Simulation summary

compound, space group, theory, r²SCAN adsorption energy of O [eV], r²SCAN adsorption energy of N [eV], difference in adsorption energies (N minus O) at the r²SCAN level [eV]
FeMn2Si(110) slab, #216, DFT-r2SCAN, -1.38, -1.10, 0.281